DFT (PBE) predicts that orthorhombic K3VOS3 in Cmc2_1 has a unit cell volume (Z = 4) of 917.4 Å³ and a volume per atom of 28.67 Å³.
hybrid DFT (HSE06) gives monoclinic SrCoAl2 in P2_1/m a unit cell volume (8 atoms) of 164.8 Å³.
hybrid DFT (HSE06) gives tetragonal yttrium disilicide a unit cell volume (Z = 4) of 229.2 Å³.
PBE+U gives monoclinic Rb2K2Mn2O5 in P2_1/c a unit cell volume (22 atoms) of 422.8 Å³.
r²SCAN+rVV10 predicts that cubic CoNpTe in F-43m has a unit cell volume (12 atoms) of 250.3 Å³.
PBEsol+D3(BJ) predicts that hexagonal CaCuP in P6_3/mmc has a unit cell volume of 102.6 Å³, a number of atoms in the cell of 6 and a volume per atom of 17.10 Å³.
DFT-LDA gives rhombohedral GeBi2S4 in R-3m a unit cell volume (hexagonal axes) of 478.6 Å³ and a number of atoms in the cell of 21.
PET-MAD-S 1.6 (machine-learned potential) predicts that tetragonal AgSn in P4/mmm has a unit cell volume of 43.23 Å³, a number of formula units Z of 1 and a volume per atom of 21.61 Å³.